{"compound": "AlB3P4", "space_group": "Imm2", "method": "GFN1-xTB (tight binding)", "volume of the unit cell (16 atoms) [Å³]": 300.6}
{"compound": "Zn3Nb4", "space_group": "P6/mmm", "method": "SOGGA", "unit-cell volume [Å³]": 109.3, "number of formula units Z": 1, "volume per atom [Å³]": 15.61}
{"compound": "Au5MgRa3", "space_group": "Pmmn", "method": "r2SCAN meta-GGA", "unit cell volume [Å³]": 549.7, "number of formula units Z": 2}
{"compound": "Zr3S4", "space_group": "Cmmm", "method": "r2SCAN meta-GGA", "conventional cell volume (Z = 2) [Å³]": 275.7}